Compound & Space group & Method & Largest spin moment on one atom [μB] \\
\hline
V4Zn2O9 & P1, triclinic & r2SCAN & 1.750 \\